Simulation summary

1. CuSnBiTe$_3$ (No. 11), (010) slab, 8.5 Å thick: LDA surface ionization energy 5.05 eV
2. Sc$_5$Rh$_4$Pd (No. 123): r²SCAN volume 16.8 Å³ per atom